Calculated properties

AlGaNi$_{2}$ (P4/mmm, no. 123) was studied in DFT-PBEsol, where its basal-plane ρ$_{e}$-ph at 300 K equals 7.299 μΩ cm, its ρ$_{c}$ (phonon-limited, 300 K) equals 8.520 μΩ cm, its electron-phonon interaction constant lambda equals 0.352 and its electronic MFP λ$_{e}$ (T = 300 K) equals 13.24 nm.

AlSrSi (I4$_{1}$md, no. 109) was studied in DFT-PBEsol, where its basal-plane ρ$_{e}$-ph at 300 K equals 65.12 μΩ cm, its ρ$_{c}$ (phonon-limited, 300 K) equals 72.86 μΩ cm, its electron-phonon interaction constant lambda equals 0.801 and its electronic MFP λ$_{e}$ (T = 300 K) equals 3.148 nm.